Simulation summary

WMo3Te2Se6 (P-6m2) was studied in r²SCAN+rVV10, where its bulk/shear modulus ratio equals 1.40, its longitudinal speed of sound equals 3.51 km s⁻¹, its transverse elastic wave velocity v_t equals 2.12 km s⁻¹, its mean acoustic wave velocity equals 2.35 km s⁻¹, its θ_Debye equals 250 K and its minimum phonon thermal conductivity equals 0.55 W/mK.

ScZrFe4 (F-43m, No. 216) was studied in DFT-r2SCAN (remark: metallic, and in good metals electrons carry most of the heat), where its bulk/shear modulus ratio equals 1.62, its longitudinal speed of sound equals 5.95 km s⁻¹, its transverse elastic wave velocity v_t equals 3.46 km s⁻¹, its mean acoustic wave velocity equals 3.84 km s⁻¹, its θ_Debye equals 467 K and its minimum phonon thermal conductivity equals 1.2 W/mK.

Ba6TeSe5 (C2/m, No. 12) was studied in r²SCAN+rVV10, where its bulk/shear modulus ratio equals 1.73, its longitudinal speed of sound equals 3.71 km s⁻¹, its transverse elastic wave velocity v_t equals 2.12 km s⁻¹, its mean acoustic wave velocity equals 2.36 km s⁻¹, its θ_Debye equals 210 K and its minimum phonon thermal conductivity equals 0.40 W/mK.

EuPt2Si2 (P4/nmm, No. 129) was studied in DFT-r2SCAN (remark: metallic, and in good metals electrons carry most of the heat), where its bulk/shear modulus ratio equals 3.41, its longitudinal speed of sound equals 4.18 km s⁻¹, its transverse elastic wave velocity v_t equals 1.92 km s⁻¹, its mean acoustic wave velocity equals 2.16 km s⁻¹, its θ_Debye equals 246 K and its minimum phonon thermal conductivity equals 0.65 W/mK.

CaIn2Te4 (Cccm, No. 66) was studied in r²SCAN+rVV10, where its bulk/shear modulus ratio equals 2.15, its longitudinal speed of sound equals 2.95 km s⁻¹, its transverse elastic wave velocity v_t equals 1.58 km s⁻¹, its mean acoustic wave velocity equals 1.76 km s⁻¹, its θ_Debye equals 162 K and its minimum phonon thermal conductivity equals 0.32 W/mK.

Within r²SCAN+rVV10, La3P2 (P-3m1, No. 164) (remark: metallic, and in good metals electrons carry most of the heat) is found to have a bulk/shear modulus ratio of 2.23, a longitudinal speed of sound of 3.80 km s⁻¹, a transverse elastic wave velocity v_t of 2.01 km s⁻¹, a mean acoustic wave velocity of 2.25 km s⁻¹, a θ_Debye of 211 K and a minimum phonon thermal conductivity of 0.43 W/mK.

Within r²SCAN+U, Sr3Co2RhO9 (C2, No. 5) is found to have a bulk/shear modulus ratio of 2.77, a longitudinal speed of sound of 6.04 km s⁻¹, a transverse elastic wave velocity v_t of 2.98 km s⁻¹, a mean acoustic wave velocity of 3.35 km s⁻¹, a θ_Debye of 436 K and a minimum phonon thermal conductivity of 1.3 W/mK.

SrVO2(PO4) (P2_1/c, No. 14) was studied in DFT-r2SCAN, where its bulk/shear modulus ratio equals 2.18, its longitudinal speed of sound equals 5.92 km s⁻¹, its transverse elastic wave velocity v_t equals 3.16 km s⁻¹, its mean acoustic wave velocity equals 3.53 km s⁻¹, its θ_Debye equals 450 K and its minimum phonon thermal conductivity equals 1.3 W/mK.

BaSr2CrO5 (I4/mcm, No. 140) was studied in r²SCAN+U, where its bulk/shear modulus ratio equals 1.68, its longitudinal speed of sound equals 5.43 km s⁻¹, its transverse elastic wave velocity v_t equals 3.13 km s⁻¹, its mean acoustic wave velocity equals 3.47 km s⁻¹, its θ_Debye equals 415 K and its minimum phonon thermal conductivity equals 1.0 W/mK.

CuAuSeS3 (P2_1/m, No. 11) was studied in DFT-r2SCAN, where its bulk/shear modulus ratio equals 1.66, its longitudinal speed of sound equals 3.63 km s⁻¹, its transverse elastic wave velocity v_t equals 2.09 km s⁻¹, its mean acoustic wave velocity equals 2.33 km s⁻¹, its θ_Debye equals 254 K and its minimum phonon thermal conductivity equals 0.58 W/mK.

Sr4AsP2 (I-42d, No. 122) was studied in r²SCAN+rVV10 (remark: metallic, and in good metals electrons carry most of the heat), where its bulk/shear modulus ratio equals 1.88, its longitudinal speed of sound equals 4.30 km s⁻¹, its transverse elastic wave velocity v_t equals 2.40 km s⁻¹, its mean acoustic wave velocity equals 2.67 km s⁻¹, its θ_Debye equals 260 K and its minimum phonon thermal conductivity equals 0.54 W/mK.

Within r²SCAN+rVV10, C6H9BrN2O6P2 (P-1, No. 2) is found to have a bulk/shear modulus ratio of 2.06, a longitudinal speed of sound of 3.96 km s⁻¹, a transverse elastic wave velocity v_t of 2.15 km s⁻¹, a mean acoustic wave velocity of 2.40 km s⁻¹, a θ_Debye of 324 K and a minimum phonon thermal conductivity of 0.94 W/mK.

Zr6CoSn2 (P-62m, No. 189) was studied in DFT-r2SCAN (remark: metallic, and in good metals electrons carry most of the heat), where its bulk/shear modulus ratio equals 1.94, its longitudinal speed of sound equals 5.18 km s⁻¹, its transverse elastic wave velocity v_t equals 2.87 km s⁻¹, its mean acoustic wave velocity equals 3.19 km s⁻¹, its θ_Debye equals 342 K and its minimum phonon thermal conductivity equals 0.79 W/mK.

hexagonal LaCl3 was studied in r²SCAN+rVV10, where its bulk/shear modulus ratio equals 1.97, its longitudinal speed of sound equals 4.07 km s⁻¹, its transverse elastic wave velocity v_t equals 2.24 km s⁻¹, its mean acoustic wave velocity equals 2.50 km s⁻¹, its θ_Debye equals 250 K and its minimum phonon thermal conductivity equals 0.54 W/mK. When LaCl3 (P63/m) is measured, the Debye temperature is 145 K (calorimetric).

Within DFT-r2SCAN, TaV2Pt (Ama2) (remark: metallic, and in good metals electrons carry most of the heat) is found to have a bulk/shear modulus ratio of 1.94, a longitudinal speed of sound of 5.29 km s⁻¹, a transverse elastic wave velocity v_t of 2.92 km s⁻¹, a mean acoustic wave velocity of 3.26 km s⁻¹, a θ_Debye of 393 K and a minimum phonon thermal conductivity of 1.0 W/mK.

Within DFT-r2SCAN, scheelite-type RbIO4 is found to have a bulk/shear modulus ratio of 2.08, a longitudinal speed of sound of 3.05 km s⁻¹, a transverse elastic wave velocity v_t of 1.65 km s⁻¹, a mean acoustic wave velocity of 1.84 km s⁻¹, a θ_Debye of 205 K and a minimum phonon thermal conductivity of 0.50 W/mK.

Within DFT-r2SCAN, BaCo2Ga9 (P6/mmm, No. 191) (remark: metallic, and in good metals electrons carry most of the heat) is found to have a bulk/shear modulus ratio of 1.50, a longitudinal speed of sound of 4.82 km s⁻¹, a transverse elastic wave velocity v_t of 2.87 km s⁻¹, a mean acoustic wave velocity of 3.17 km s⁻¹, a θ_Debye of 364 K and a minimum phonon thermal conductivity of 0.87 W/mK.

CoAuZn5 (P4/mmm, No. 123) was studied in DFT-r2SCAN (remark: metallic, and in good metals electrons carry most of the heat), where its bulk/shear modulus ratio equals 2.88, its longitudinal speed of sound equals 4.09 km s⁻¹, its transverse elastic wave velocity v_t equals 1.99 km s⁻¹, its mean acoustic wave velocity equals 2.24 km s⁻¹, its θ_Debye equals 272 K and its minimum phonon thermal conductivity equals 0.75 W/mK.

Within r²SCAN+U, Cr3B7O13I boracite is found to have a bulk/shear modulus ratio of 1.53, a longitudinal speed of sound of 8.66 km s⁻¹, a transverse elastic wave velocity v_t of 5.12 km s⁻¹, a mean acoustic wave velocity of 5.67 km s⁻¹, a θ_Debye of 798 K and a minimum phonon thermal conductivity of 2.4 W/mK.

Zr5CoRu4 (P4/mmm, No. 123) was studied in DFT-r2SCAN (remark: metallic, and in good metals electrons carry most of the heat), where its bulk/shear modulus ratio equals 2.15, its longitudinal speed of sound equals 5.69 km s⁻¹, its transverse elastic wave velocity v_t equals 3.05 km s⁻¹, its mean acoustic wave velocity equals 3.41 km s⁻¹, its θ_Debye equals 393 K and its minimum phonon thermal conductivity equals 0.99 W/mK.

CrNiIr (P2_1/m, No. 11) was studied in DFT-r2SCAN (remark: metallic, and in good metals electrons carry most of the heat), where its bulk/shear modulus ratio equals 1.92, its longitudinal speed of sound equals 5.23 km s⁻¹, its transverse elastic wave velocity v_t equals 2.90 km s⁻¹, its mean acoustic wave velocity equals 3.23 km s⁻¹, its θ_Debye equals 416 K and its minimum phonon thermal conductivity equals 1.1 W/mK.

Within DFT-r2SCAN, MgTeO3 (Pnma, No. 62) is found to have a bulk/shear modulus ratio of 1.48, a longitudinal speed of sound of 5.71 km s⁻¹, a transverse elastic wave velocity v_t of 3.40 km s⁻¹, a mean acoustic wave velocity of 3.77 km s⁻¹, a θ_Debye of 488 K and a minimum phonon thermal conductivity of 1.3 W/mK.

Within DFT-r2SCAN, CuGa2AsSe2 (Cmc2_1, No. 36) is found to have a bulk/shear modulus ratio of 1.99, a longitudinal speed of sound of 4.45 km s⁻¹, a transverse elastic wave velocity v_t of 2.44 km s⁻¹, a mean acoustic wave velocity of 2.73 km s⁻¹, a θ_Debye of 287 K and a minimum phonon thermal conductivity of 0.65 W/mK.

Within r²SCAN+rVV10, Y4CP (C2/c, No. 15) (remark: metallic, and in good metals electrons carry most of the heat) is found to have a bulk/shear modulus ratio of 1.56, a longitudinal speed of sound of 5.07 km s⁻¹, a transverse elastic wave velocity v_t of 2.98 km s⁻¹, a mean acoustic wave velocity of 3.30 km s⁻¹, a θ_Debye of 336 K and a minimum phonon thermal conductivity of 0.72 W/mK.

Within r²SCAN+rVV10, Ge2SiAs3 (C2/m, No. 12) is found to have a bulk/shear modulus ratio of 1.37, a longitudinal speed of sound of 3.73 km s⁻¹, a transverse elastic wave velocity v_t of 2.27 km s⁻¹, a mean acoustic wave velocity of 2.50 km s⁻¹, a θ_Debye of 261 K and a minimum phonon thermal conductivity of 0.56 W/mK.

FeZrSbO6 (P312, No. 149) was studied in r²SCAN+U, where its bulk/shear modulus ratio equals 1.99, its longitudinal speed of sound equals 7.70 km s⁻¹, its transverse elastic wave velocity v_t equals 4.22 km s⁻¹, its mean acoustic wave velocity equals 4.71 km s⁻¹, its θ_Debye equals 619 K and its minimum phonon thermal conductivity equals 1.8 W/mK.

NiCo3O8 (R-3m, No. 166) was studied in r²SCAN+U+rVV10, where its bulk/shear modulus ratio equals 1.75, its longitudinal speed of sound equals 5.33 km s⁻¹, its transverse elastic wave velocity v_t equals 3.03 km s⁻¹, its mean acoustic wave velocity equals 3.37 km s⁻¹, its θ_Debye equals 468 K and its minimum phonon thermal conductivity equals 1.4 W/mK.

LuBi2O4Cl (P4/mmm) was studied in DFT-r2SCAN, where its bulk/shear modulus ratio equals 1.86, its longitudinal speed of sound equals 3.96 km s⁻¹, its transverse elastic wave velocity v_t equals 2.22 km s⁻¹, its mean acoustic wave velocity equals 2.47 km s⁻¹, its θ_Debye equals 289 K and its minimum phonon thermal conductivity equals 0.72 W/mK.

Nd2BC (C2/m) was studied in r²SCAN+rVV10 (remark: metallic, and in good metals electrons carry most of the heat), where its bulk/shear modulus ratio equals 1.95, its longitudinal speed of sound equals 3.82 km s⁻¹, its transverse elastic wave velocity v_t equals 2.11 km s⁻¹, its mean acoustic wave velocity equals 2.35 km s⁻¹, its θ_Debye equals 251 K and its minimum phonon thermal conductivity equals 0.58 W/mK.

La3Al5S12 (Ia-3d) was studied in DFT-r2SCAN, where its bulk/shear modulus ratio equals 2.10, its longitudinal speed of sound equals 6.06 km s⁻¹, its transverse elastic wave velocity v_t equals 3.27 km s⁻¹, its mean acoustic wave velocity equals 3.65 km s⁻¹, its θ_Debye equals 389 K and its minimum phonon thermal conductivity equals 0.90 W/mK.

Ba2Mg12Au7 (P-6) was studied in DFT-r2SCAN (remark: metallic, and in good metals electrons carry most of the heat), where its bulk/shear modulus ratio equals 3.14, its longitudinal speed of sound equals 3.40 km s⁻¹, its transverse elastic wave velocity v_t equals 1.61 km s⁻¹, its mean acoustic wave velocity equals 1.81 km s⁻¹, its θ_Debye equals 191 K and its minimum phonon thermal conductivity equals 0.46 W/mK.

Y2Ag3Ga (Pmm2, No. 25) was studied in DFT-r2SCAN (remark: metallic, and in good metals electrons carry most of the heat), where its bulk/shear modulus ratio equals 2.76, its longitudinal speed of sound equals 3.94 km s⁻¹, its transverse elastic wave velocity v_t equals 1.95 km s⁻¹, its mean acoustic wave velocity equals 2.19 km s⁻¹, its θ_Debye equals 234 K and its minimum phonon thermal conductivity equals 0.56 W/mK.